formula & space group & case & method & remark & substitution energy [eV] \\
\hline
YRhH6 & R-3m & Er substituting for Y, 1 in 4 & SCAN+rVV10 & doubtful: it includes the strain energy of another functional's geometry & -0.46 \\
InAl$_3$B$_2$P$_6$ & P3m1, No. 156 & lead on the aluminum site (site 1 of 3), substitution level 1/9 & SevenNet-0 (machine-learned potential) & - & 2.76 \\
Y$_6$PtIn$_2$ & P-62m, No. 189 & tantalum on the yttrium site (14-fold site), substitution level 1/18 & r2SCAN & - & 1.44 \\
PbCdSn$_2$Te$_4$ & P2/m, No. 10 & antimony on the lead site, substitution level 1/4 & rMS-RPBEl & doubtful: it includes the strain energy of another functional's geometry & 0.78 \\